Simulation summary

[DFT-r2SCAN] MgCd3SeTe3 (Pm): average Se-site bond length (4 nearest neighbors) = 2.686 Å